Simulation summary

Q: What does r2SCAN+rVV10 give for MoSbS4 (space group P1)?
A: The cell volume (72 atoms) is 1673 Å³.

Task: estimate the DFT-PBE result for Mg5ZnO6 (space group P31m, No. 157).
Answer: cell volume (Z = 1) 146.3 Å³

Q: What does DFT-PBE give for K3NaO2 (space group Ibam)?
A: The cell volume is 485.8 Å³ and the number of formula units Z is 4.

Task: estimate the PET-OMat-S (machine-learned potential) result for InAlBP3 (space group Pmn2_1, No. 31).
Answer: cell volume 226.6 Å³, number of formula units Z 2 and volume per atom 18.88 Å³

Q: What does DFT-r2SCAN give for alpha-Zr (space group P63/mmc)?
A: The cell volume is 47.00 Å³ and the number of atoms in the cell is 2.

Q: What does MACE-MPA-0 (machine-learned potential) give for Ga4Al3N4P3 (space group Cm, No. 8)?
A: The cell volume is 411.5 Å³ and the number of formula units Z is 2.

Task: estimate the DFT-r2SCAN result for hexagonal rhenium diboride.
Answer: cell volume 54.48 Å³ and number of atoms in the cell 6

Task: estimate the vdW-DF3-opt2 result for TiS3 (space group P21/m).
Answer: cell volume (8 atoms) 145.8 Å³